Q: What does r2SCAN+rVV10 with HSE06 band edges give for an O vacancy in monoclinic TeOF2 (P21) (2a site at x = 0.2, y = 0.54, z = 0.94, growth conditions giving the lowest defect formation energy) (remark: further charges may be stable)?
A: The formation energy with Fermi level at valence band top (charge +2) is -4.73 eV, the formation energy with Fermi level at valence band top (charge +1) is -1.13 eV and the formation energy with Fermi level at valence band top (charge 0) is 1.18 eV.